Formula	Symmetry	Functional	Optical dielectric constant calculated with r2SCAN
AgMgBeAlTe4	I-4	r2SCAN meta-GGA	6.75
AgInSeS	I212121	r2SCAN meta-GGA	7.38